Calculated properties

According to r²SCAN, GaAsTe2 (space group #166) has a volume of 26.1 Å³ per atom.
At the r²SCAN+rVV10 level, an orthorhombic TiSi(001)/rhombohedral Ge4As2Te7(0001) junction (remark: this method failed a lab check: work of separation) shows a work of separation of 0.952 J/m².
At the r²SCAN+rVV10 level, a rhombohedral Ti5Al2C3(0001)/orthorhombic MoO3(100) junction (remark: this method failed a lab check: work of separation) shows a work of separation of 4.90 J/m².
According to HSE06, Zr_Si-V_O in alpha-quartz silica (remark: Zr_Si–v_O(+2) may not be converged) has a binding energy (positive if they attract) (Fermi level at the valence band's top) of 1.74 eV.
According to r²SCAN, the Pd-Cu-Ag compound Pd6CuAg (space group #123) has a width of hyperbolic range of 0.00 eV and a mean interband ε2 from 800 to 2500 nm of 34.
According to r²SCAN+rVV10, a rhombohedral Sr3P2O8(0001)/hexagonal MoTe2(0001) junction has a work of separation of 0.315 J/m², a shortest distance across of 3.36 Å and an interface dipole of -0.377 eV.
According to r²SCAN+U, kieserite-type FeSO4·H2O (temperature: 300 K) has a frequency below which heat is carried in 100 nm grains (90%) of 209 cm-1.
At the r²SCAN level, SrMg4Si2 (space group P42/mnm) shows a reflectance (450 nm) of 56 %, a reflectance (550 nm) of 57 %, a reflectance (633 nm) of 56 % and a reflectance (650 nm) of 56 %.